Calculated properties

| crystal | symmetry | method | result |
|---|---|---|---|
| Pb2GeBr6 | P-31m | rev-vdW-DF2 | volume of the conventional unit cell 301.6 Å³; number of formula units Z 1 |
| Mg2O6SbSc | R-3, rhombohedral | DFT-r2SCAN | volume of the conventional unit cell (hexagonal axes) 343.2 Å³; number of atoms in the cell 30 |
| CsK3Se6 | Cm | DFT-PBEsol | volume of the conventional unit cell 614.9 Å³; number of formula units Z 2; volume per atom 30.75 Å³ |
| LiMnPO4 | Pc | r2SCAN+U | volume of the conventional unit cell 177.0 Å³; number of atoms in the cell 14; volume per atom 12.64 Å³ |